{"formula": "tetragonal CaB2C2", "sg": "I4/mcm", "xc": "r2SCAN with spin–orbit coupling", "remark": "The undoped crystal's own electrons and holes change the coefficient by 10 μV/K or more up to 10¹⁸ per cm³ at 600 K and up to 10¹⁹ at 900 K, and the second set's often at heavier doping and lower temperature too. Those values hang on the gap, and on giving electrons and holes the same relaxation time. r2SCAN usually makes a gap too narrow. HSE06 gives these bands a gap of 0.98 eV", "intrinsic a-axis thermopower at 600 K [uV/K]": 85, "intrinsic a-axis thermopower at 900 K [uV/K]": 38, "Seebeck tensor component Scc at 600 K without doping [uV/K]": -95, "Seebeck tensor component Scc at 900 K without doping [uV/K]": -85}
{"formula": "monoclinic calcium gallium phosphide (Ca3Ga2P4)", "sg": "C2/c", "case": "missing Ca atom (v_{Ca}), Wyck. 8f, x/a = 0.12, y/b = 0.37, z/c = 0.98", "xc": "r2SCAN with HSE06 band edges", "(−/0) CTL above the VBM [eV]": 0.01, "(−/0) CTL below the CBM [eV]": 1.67, "(2−/−) CTL above the VBM [eV]": 0.06, "(2−/−) CTL below the CBM [eV]": 1.63}
{"formula": "trigonal hafnium carbide (Hf3C2)", "sg": "P-3m1", "xc": "OFR2", "volume [A^3/atom]": 14.6}
{"formula": "orthorhombic barium tin germanide (Ba2SnGe3)", "sg": "Fmmm", "xc": "r2SCAN meta-GGA", "reflectivity (450 nm) [%]": 42, "reflectivity (550 nm) [%]": 37, "reflectivity (633 nm) [%]": 39, "reflectivity (650 nm) [%]": 39}
{"formula": "tetragonal TaNb5W4 intermetallic", "sg": "P4/mmm", "xc": "r2SCAN meta-GGA", "Ta 5d PDOS per atom integrated over occupied states": 3.9, "occupied Ta 5d band center relative to the Fermi level [eV]": -1.66, "Nb 4d PDOS per atom integrated over occupied states": 4.3, "occupied Nb 4d band center relative to the Fermi level [eV]": -2.03, "W 5d PDOS per atom integrated over occupied states": 4.9, "occupied W 5d band center relative to the Fermi level [eV]": -1.97}
{"formula": "rhombohedral Co2NiCu intermetallic", "sg": "R3m", "xc": "r2SCAN meta-GGA", "volume dependence of the magnetic moment, ∂ln m/∂ln V": 0.57, "hydrostatic bulk modulus [GPa]": 202}
{"formula": "rhombohedral platinum nickel silicide (PtNi2Si4)", "sg": "R-3m", "xc": "GGA-PBEsol", "electronic DOS in a window of about ±0.2 eV centered on the Fermi energy [states/eV per atom]": 0.272, "Hill shear modulus [GPa]": 69.24, "Hill Young's modulus EH [GPa]": 184.1, "C11 [GPa]": 255.1, "C12 [GPa]": 176.3, "C13 [GPa]": 93.09}
{"formula": "NbWMo3", "sg": "I4mm", "case": "(110) surface, 8.9 Å film", "xc": "HSE03+SOC", "remark": "doubtful: it includes the strain energy of another functional's geometry", "E_surf [J m-2]": 3.18}
{"formula": "orthorhombic Ca3SSe2", "sg": "Immm", "xc": "GGA-PBEsol", "static εr": 12.1}
{"formula": "cubic MgYPdAg intermetallic", "sg": "F-43m", "xc": "GGA-PBEsol", "resistivity ρ at 300 K [uOhm cm]": 21.4}
{"formula": "monoclinic Ni3Sb2Se2", "sg": "C2/m", "xc": "r2SCAN meta-GGA", "principal component of the electric field gradient at the selenium site [×10²¹ V/m²]": 1.88, "Se-site field-gradient asymmetry parameter": 0.29}
{"formula": "rhombohedral CaSn(BO3)2", "sg": "R-3", "case": "missing Ca atom (v_{Ca})", "xc": "r2SCAN with HSE06 band edges", "ZPL of the conduction-band-to-defect transition (initial charge state -1) [eV]": 3.75, "relaxation energy for electron capture in charge state -1 [eV]": 1.40, "average phonon energy ⟨ħω⟩ for electron trapping at a defect of charge -1 [meV]": 86, "lower bound on the HR factor for electron capture at charge -1": 16.2, "classical barrier for nonradiative electron capture in the -1 charge state [eV]": 0.99, "luminescence peak if a centre of charge -1 captures an electron radiatively [eV]": 2.35}
{"formula": "tetragonal barium indium phosphide (Ba4InP4)", "sg": "P42/nmc", "xc": "HSE06 hybrid DFT", "theoretical bandgap energy [eV]": 0.00}
{"formula": "oxide argyrodite Li6O(PO4)Br", "xc": "r2SCAN meta-GGA", "remark": "signs depend on the cell's orientation", "d14 coefficient for second-harmonic generation [pm/V]": -0.14}
{"formula": "RbErZnSe3", "sg": "Cmcm", "xc": "r2SCAN+rVV10", "formation enthalpy [eV/atom]": -1.64}
{"formula": "monoclinic AlNb2W3 intermetallic", "sg": "P2/m", "xc": "HSEsol", "electronic DOS in a window of about ±0.4 eV centered on the Fermi energy [states/eV per atom]": 0.513}
{"formula": "monoclinic yttrium platinum selenide (Y6PtSe5)", "sg": "C2/m", "xc": "r2SCAN meta-GGA", "interband ε2 at 3 eV": 3.3, "interband ε2 at 5 eV": 7.3}
{"formula": "rhombohedral PbNp(PO4)2", "sg": "R-3", "xc": "r2SCAN meta-GGA", "spontaneous magnetization [T]": 0.22}
{"formula": "triclinic Li2MgSc4Ge2Si6O24", "sg": "P-1", "xc": "PBE0", "theoretical bandgap energy [eV]": 7.10}
{"formula": "monoclinic Cu2HgSnSeS3", "sg": "Cm", "case": "Co substituting for Sn (Co_{Sn})", "xc": "r2SCAN with HSE06 band edges", "number of unpaired electrons in the +1 charge state": 0.00, "number of unpaired electrons in the -1 charge state": 4}
{"formula": "YRu2Ge3", "sg": "Cmcm", "xc": "r2SCAN meta-GGA", "minimum ruthenium–germanium bond distance d_min [Å]": 2.42, "minimum yttrium–germanium bond distance d_min [Å]": 2.97}
{"formula": "Zr3Co2Ir", "sg": "Cmmm", "xc": "r2SCAN meta-GGA", "minimum zirconium–cobalt bond distance d_min [Å]": 2.78, "minimum zirconium–iridium bond distance d_min [Å]": 2.81}
{"formula": "film of cubic ZnS(110) on CdCN2(11-20), lattice match 2", "xc": "r2SCAN+rVV10", "work of separation per unit area [J m-2]": 0.646, "shortest nearest-neighbor distance across the interface [Å]": 2.02, "interface dipole barrier [eV]": 1.15}
{"formula": "cubic Ba2Sr6PdAu intermetallic", "sg": "Fm-3m", "xc": "r2SCAN meta-GGA", "elastic stiffness constant C11 [GPa]": 35.4, "elastic stiffness constant C12 [GPa]": 10.5, "elastic stiffness constant C44 [GPa]": 9.9}
{"formula": "film of BeSe(110) on CaPtO3(110)", "xc": "r2SCAN+rVV10", "work of separation per unit area [J m-2]": 2.16, "shortest nearest-neighbor distance across the interface [Å]": 1.53, "interface dipole barrier [eV]": -0.0140}
{"formula": "tetragonal Sr4MgZn3 intermetallic", "sg": "P4/mmm", "xc": "r2SCAN meta-GGA", "elastic stiffness constant C11 [GPa]": 48.7, "elastic stiffness constant C12 [GPa]": 9.4, "elastic stiffness constant C13 [GPa]": 16.9, "elastic stiffness constant C33 [GPa]": 41.2, "elastic stiffness constant C44 [GPa]": 20.1, "elastic stiffness constant C66 [GPa]": 12.5}
{"formula": "cubic Ta3W intermetallic", "sg": "Pm-3n", "xc": "r2SCAN meta-GGA", "lightness (L*)": 81, "CIE 1976 a* coordinate": -2, "b* value": 1, "metric chroma C*ab": 3}
{"formula": "tetragonal CuGa2AsTe2", "sg": "I-4m2", "xc": "r2SCAN+rVV10 and r2SCAN", "strongest infrared line wavenumber [1/cm]": 244, "IR intensity of the most intense mode [km/mol]": 389, "total IR intensity [km/mol]": 802, "wavenumber of the highest-lying longitudinal polar phonon [1/cm]": 262}
{"formula": "rhombohedral strontium palladium bismuth oxide (SrPdBi2O6)", "sg": "R3", "case": "Na substituting for Sr (Na_{Sr}), on 1 of 4 sublattice sites", "xc": "r2SCAN meta-GGA", "unit-cell parameter a [Å]": 5.850, "c [Å]": 14.98, "mean dopant–neighbour distance over the 6 closest atoms [Å]": 2.406, "relative change in volume per atom [%]": -1.119}
{"formula": "monoclinic C14H10BrN3", "sg": "Cc", "xc": "r2SCAN+rVV10", "average Bader volume per C atom [Å^3]": 10.6, "average Bader volume per H atom [Å^3]": 6.4, "average Bader volume per N atom [Å^3]": 15.9, "average Bader volume per Br atom [Å^3]": 38.2}
{"formula": "monoclinic Y2Ag2Zn3 intermetallic", "sg": "C2/m", "xc": "r2SCAN meta-GGA", "resistivity–mean free path product along the worst axis [×10⁻¹⁶ Ω m²]": 25.0}
{"formula": "Ca2BrCl3", "sg": "C2/m", "xc": "r2SCAN with spin–orbit coupling", "valence-band spin-splitting energy [meV]": 0.00, "spin-splitting parameter α of the valence band [eV Å]": 0.00, "spin splitting of the conduction band [meV]": 0.00, "spin-splitting parameter α of the conduction band [eV Å]": 0.00}